When a selenium-on-aluminum antisite (SeAl) in monoclinic Al4 Se7 Sn1 (#7) (2a site at (0, 0.06, 0)) is calculated with r2SCAN+rVV10 with HSE06 band edges, the no. of unpaired e⁻ (charge +3) is 0.00, the no. of unpaired e⁻ (charge +2) is 1, the no. of unpaired e⁻ (charge +1) is 0.00, the no. of unpaired e⁻ (charge 0) is 1, the no. of unpaired e⁻ (charge -1) is 0.00 and the no. of unpaired e⁻ (charge -3) is 0.00.